Calculated properties

formula	symmetry	method	remark	energy of formation [eV per atom]	experiment
Cu2MnTi3Se8	R-3m	r²SCAN	-	-1.01	-
Cu2AuIn2	#156	SCAN	doubtful: it includes the strain energy of another functional's geometry	-0.16	-
Ba2AlTaO6	P4/mmm	PBEsol	-	-3.07	-
Sr3MgTe4	P4/mmm	r2SCAN+rVV10	-	-1.71	-
Ti2MoAu	#123	PBEsol	-	-0.38	-
LaEuTe4	P4mm	r2SCAN+rVV10	-	-1.50	-
Y4Te3S4	C2/m	r²SCAN	-	-2.00	-
CuAl	#187	r²SCAN	-	-0.03	CuAl (C2/m): formation enthalpy = -9.8 kcal/mol (298 K)